DFT results

We ran r2SCAN+rVV10 on the tetragonal MnIr(112)/orthorhombic YAlO3(001) interface and found that its shortest film–substrate distance is 1.86 Å and its interface dipole is -0.0536 eV.
We ran r2SCAN+rVV10 on Fd-3m NdMg2(111) on R-3m CaCN2(11-20) and found that its shortest film–substrate distance is 2.60 Å and its interface dipole is 1.35 eV.
We ran r2SCAN+rVV10 on the cubic Nb(110)/hexagonal GaS(0001) interface and found that its shortest film–substrate distance is 2.39 Å and its interface dipole is -0.288 eV.
We ran r2SCAN+rVV10 on the hexagonal NbB2(11-20)/trigonal HfSe2(0001) interface and found that its shortest film–substrate distance is 2.81 Å and its interface dipole is -0.10 eV.
When the orthorhombic NbB(111)/cubic InAs(110) interface, lattice match 2 is calculated with r2SCAN+rVV10, the shortest film–substrate distance is 2.04 Å and the interface dipole is -0.288 eV.
When the tetragonal FeNi(101)/hexagonal CoSn(0001) interface is calculated with r2SCAN+rVV10, the shortest film–substrate distance is 2.44 Å.
We ran r2SCAN+rVV10 on the W(110) (Im-3m)/tetragonal SnO(001) interface and found that its shortest film–substrate distance is 2.82 Å and its interface dipole is 0.82 eV.
When the cubic NbRh3(100)/cubic GaSb(100) interface is calculated with r2SCAN+rVV10, the shortest film–substrate distance is 2.41 Å.
We ran r2SCAN+rVV10 on the cubic DyH2(111)/tetragonal MgF2(100) interface and found that its shortest film–substrate distance is 1.91 Å and its interface dipole is -0.50 eV.
We ran r2SCAN+rVV10 on the orthorhombic Ni2Si(001)/cubic Gd3Ga5O12(110) interface and found that its shortest film–substrate distance is 1.62 Å and its interface dipole is 2.08 eV.
We ran r2SCAN+rVV10 on P-6m2 WN(10-10) on P63mc InN(10-10) and found that its shortest film–substrate distance is 1.88 Å and its interface dipole is 1.00 eV.
When the cubic NdSb(100)/rhombohedral RbLaO2(0001) interface is calculated with r2SCAN+rVV10, the shortest film–substrate distance is 3.91 Å and the interface dipole is 2.22 eV.